Calculated properties

ZnBeGe2As4 (space group Pc, No. 7), put: acceptor, on: cation, density: saturated, kelvin: 300, level: hse06-edges | py-sc-fermi, on r²SCAN's energies with HSE06's band edges (remark: or more) | log10 of the dissolved acceptor concentration in cm⁻³ 20.8